{"formula": "VTa3C4", "sg": "Pm-3m", "case": "uniaxially strained by +1.6% along [001]", "xc": "PBEsol+DMFT", "electronic heat capacity coefficient γ [mJ/(mol K²)]": 10.024}
{"formula": "BaSe2O5", "sg": "P21/c", "xc": "r2SCAN", "vibrational entropy (50 K) [J/(mol K)]": 26.4, "vibrational entropy (100 K) [J/(mol K)]": 73.6, "vibrational entropy (200 K) [J/(mol K)]": 151.2, "vibrational entropy (298 K) [J/(mol K)]": 209.6, "vibrational entropy (600 K) [J/(mol K)]": 330.4, "vibrational entropy (1000 K) [J/(mol K)]": 428.0}
{"formula": "matlockite-type BaClF", "xc": "r2SCAN", "vibrational entropy (50 K) [J/(mol K)]": 12.3, "vibrational entropy (100 K) [J/(mol K)]": 38.1, "vibrational entropy (200 K) [J/(mol K)]": 79.2, "vibrational entropy (298 K) [J/(mol K)]": 106.8, "vibrational entropy (600 K) [J/(mol K)]": 157.5, "vibrational entropy (1000 K) [J/(mol K)]": 195.6}
{"formula": "TiWNb2O8", "sg": "Cmmm", "xc": "PBEsol+DMFT", "electronic heat capacity coefficient γ [mJ/(mol K²)]": 17.22}
{"formula": "Ta4Li2O11", "sg": "R-3c", "xc": "r2SCAN", "isochoric heat capacity (50 K) [J/(mol K)]": 48, "isochoric heat capacity (100 K) [J/(mol K)]": 131, "isochoric heat capacity (200 K) [J/(mol K)]": 253, "isochoric heat capacity (298 K) [J/(mol K)]": 320, "isochoric heat capacity (600 K) [J/(mol K)]": 389, "isochoric heat capacity (1000 K) [J/(mol K)]": 411}
{"formula": "Ir4RuMn", "sg": "P2/m", "xc": "PBEsol+DMFT", "electronic heat capacity coefficient γ [mJ/(mol K²)]": 31.026}
{"formula": "Ga2Pd2Sc", "sg": "Pmmn", "xc": "r2SCAN", "energy above hull [meV/atom]": 87, "cohesive energy [eV/atom]": 4.31, "states at Fermi level [per eV per atom]": 0.51, "unenhanced Sommerfeld coefficient [mJ/(mol K²)]": 6.05, "density [g/cm³]": 7.91}
{"formula": "ZrHfCO", "sg": "R3m", "xc": "r2SCAN", "energy above hull [meV/atom]": 80, "cohesive energy [eV/atom]": 7.56, "states at Fermi level [per eV per atom]": 0.25, "unenhanced Sommerfeld coefficient [mJ/(mol K²)]": 2.32, "density [g/cm³]": 9.94, "formation energy with spin-orbit coupling [eV/atom]": -1.932}